According to ensemble Monte Carlo (on r2SCAN's valleys corrected by HSE06, with an input set by hand), α-GaAgO$_{2}$ in R$\bar{3}$m (bands: hse06, direction: fastest, kelvin: 300, field: 300, length: 50, mass: 0.29) (remark: with an input chosen by hand, still rising where the simulation ends) has an electron peak velocity v$_{peak}$ of 2.18 10⁷ cm/s.